Simulation summary

LuAl(BO3)2 (R-3, rhombohedral); harmonic phonons in HSE06 (as a correction to r²SCAN's); vibrational entropy at 298 K (HSE06): 134 J/(mol K); heat capacity at 298 K in the harmonic approximation (HSE06): 150 J/(mol K); upper-to-lower edge frequency ratio of the lowest phonon band gap (HSE06, 1 if no gap): 1.12; highest Γ-point phonon frequency without LO-TO splitting (HSE06): 1282 cm-1; wavenumber of the largest imaginary mode at the HSE06 level (written as negative, 0 if absent): 0 cm-1; lowest HSE06 optical phonon frequency at Γ (negative if imaginary): 144 cm-1
Ca6Ag2S (P21/c, monoclinic); r2SCAN; energy above the convex hull: 72 meV atom⁻¹; E_coh: 2.99 eV/atom; DOS at EF: 0.70 per eV per atom; bare electronic specific heat coefficient γ: 14.76 mJ/(mol K²); calculated density: 2.86 g/cc
Pr2Cd3Sb4 (Pc); a learned potential, harmonic, on a structure that the potential relaxed and DFT didn't; edge ratio ν_high/ν_low of the lowest-lying vibrational band gap predicted by an ML potential (1 for a gapless spectrum): 1.1; ZPE (MLIP): 19.5 meV atom⁻¹; harmonic lattice entropy at 298 K from ML force field phonons: 409.5 J/(mol K)
CoNi2Zn (R-3m); PBEsol+DMFT; electronic specific-heat coefficient γ: 49.96 mJ/(mol K²)